DFT results

With r²SCAN, we obtain for SrBeHf<sub>2</sub>N<sub>4</sub> (Cmcm, orthorhombic) an electron density of states mass of 0.41 m_e, an effective density of conduction states at 300 K of 6.5e+18 per cm³, a distance to the next conduction band of 0.63 eV, a hole mass of 0.64 m_e, a hole density of states mass of 0.81 m_e and an effective density of valence states at 300 K of 1.8e+19 per cm³.

Calculations on ZnTi2O2(PO4)2 (Fdd2) with r²SCAN yield an electron density of states mass of 19 m_e, an effective density of conduction states at 300 K of 2.1e+21 per cm³, a distance to the next conduction band of 0.00 eV, a hole mass of 3.6 m_e, a hole density of states mass of 8.9 m_e and an effective density of valence states at 300 K of 6.7e+20 per cm³.

Calculations on Cs<sub>2</sub>FeCuH<sub>6</sub> (P-3m1, trigonal) with r²SCAN yield an electron density of states mass of 4.5 m_e, an effective density of conduction states at 300 K of 2.4e+20 per cm³, a distance to the next conduction band of its spin of 0.48 eV, a hole mass of 7.1 m_e, a hole density of states mass of 14 m_e and an effective density of valence states at 300 K of 1.3e+21 per cm³.

With r2SCAN+rVV10, we obtain for C14H14MnN10 (P21/c) an electron density of states mass of 3.4 m_e, an effective density of conduction states at 300 K of 1.5e+20 per cm³, a distance to the next conduction band of its spin of 0.18 eV, a hole mass of 21 m_e, a hole density of states mass of 16 m_e and an effective density of valence states at 300 K of 1.6e+21 per cm³.

Calculations on Cd<sub>3</sub>PuO<sub>6</sub> (R-3, rhombohedral) with r²SCAN yield an electron density of states mass of 9.8 m_e, an effective density of conduction states at 300 K of 7.7e+20 per cm³, a distance to the next conduction band of its spin of 0.00 eV, a distance to the conduction bottom of the other spin of 0.21 eV, a hole mass of 9.6 m_e and a hole density of states mass of 12 m_e.

Calculations on AgTaMoO<sub>6</sub> (P-31c, trigonal) with r²SCAN yield an electron density of states mass of 2.9 m_e, an effective density of conduction states at 300 K of 1.3e+20 per cm³, a distance to the next conduction band of 0.06 eV, a hole mass of 1.1 m_e, a hole density of states mass of 2.6 m_e and an effective density of valence states at 300 K of 1.1e+20 per cm³.

Calculations on K<sub>2</sub>Sr<sub>3</sub>Br<sub>8</sub> (C2/m, monoclinic) with r2SCAN+rVV10 yield an electron density of states mass of 0.40 m_e, an effective density of conduction states at 300 K of 6.4e+18 per cm³, a distance to the next conduction band of 0.68 eV, a hole mass of 8.6 m_e, a hole density of states mass of 13 m_e and an effective density of valence states at 300 K of 1.2e+21 per cm³.

With r2SCAN+rVV10, we obtain for C<sub>15</sub>H<sub>15</sub>FN<sub>4</sub>O<sub>2</sub>S<sub>2</sub> (P-1, triclinic) an electron density of states mass of 7.1 m_e, an effective density of conduction states at 300 K of 4.8e+20 per cm³, a distance to the next conduction band of 0.20 eV, a hole density of states mass of 14 m_e, an effective density of valence states at 300 K of 1.3e+21 per cm³ and a distance to the next valence band of 0.04 eV.

Calculations on Cs<sub>3</sub>Sn<sub>2</sub>Br<sub>4</sub>Cl<sub>3</sub> (Immm, orthorhombic) with r2SCAN+rVV10 yield an electron density of states mass of 0.82 m_e, an effective density of conduction states at 300 K of 1.9e+19 per cm³, a distance to the next conduction band of 0.19 eV, a hole mass of 0.18 m_e, a hole density of states mass of 0.49 m_e and an effective density of valence states at 300 K of 8.6e+18 per cm³.

With r2SCAN+rVV10, we obtain for Ba<sub>4</sub>As<sub>2</sub>O (I4mm, tetragonal) an electron density of states mass of 0.33 m_e, an effective density of conduction states at 300 K of 4.8e+18 per cm³, a distance to the next conduction band of 0.44 eV, a hole mass of 0.43 m_e, a hole density of states mass of 0.91 m_e and an effective density of valence states at 300 K of 2.2e+19 per cm³.

With r2SCAN+U, we obtain for FrFeCr<sub>2</sub>O<sub>8</sub> (P-3, trigonal) an electron density of states mass of 5.7 m_e, an effective density of conduction states at 300 K of 3.4e+20 per cm³, a distance to the next conduction band of its spin of 0.11 eV, a hole mass of 7.2 m_e, a hole density of states mass of 7.6 m_e and an effective density of valence states at 300 K of 5.3e+20 per cm³.

With r²SCAN, we obtain for Sr(OH)I (Pnma) an electron density of states mass of 0.32 m_e, an effective density of conduction states at 300 K of 4.6e+18 per cm³, a distance to the next conduction band of 0.36 eV, a hole mass of 1.1 m_e, a hole density of states mass of 3.0 m_e and an effective density of valence states at 300 K of 1.3e+20 per cm³.

Calculations on BaPtS<sub>6</sub> (P-1, triclinic) with r2SCAN+rVV10 yield an electron density of states mass of 2.9 m_e, an effective density of conduction states at 300 K of 1.2e+20 per cm³, a distance to the next conduction band of 0.56 eV, a hole mass of 1.3 m_e, a hole density of states mass of 4.1 m_e and an effective density of valence states at 300 K of 2.1e+20 per cm³.

Calculations on K2NaPu3O12 (R-3m) with r²SCAN yield an electron density of states mass of 3.4 m_e, an effective density of conduction states at 300 K of 1.6e+20 per cm³, a distance to the next conduction band of its spin of 0.25 eV, a distance to the conduction bottom of the other spin of 0.07 eV, a hole mass of 3.8 m_e and a hole density of states mass of 2.5 m_e.

With r2SCAN+U, we obtain for GdFeO3-type bismuth manganite an electron density of states mass of 3.5 m_e, an effective density of conduction states at 300 K of 1.6e+20 per cm³, a distance to the next conduction band of its spin of 0.43 eV, a distance to the conduction bottom of the other spin of 1.96 eV, a hole mass of 1.7 m_e and a hole density of states mass of 3.3 m_e.

With r²SCAN, we obtain for lithium zirconium nitride (P-3m1, trigonal) an electron density of states mass of 2.8 m_e, an effective density of conduction states at 300 K of 1.2e+20 per cm³, a distance to the next conduction band of 2.60 eV, a hole mass of 0.62 m_e, a hole density of states mass of 1.4 m_e and an effective density of valence states at 300 K of 4.2e+19 per cm³.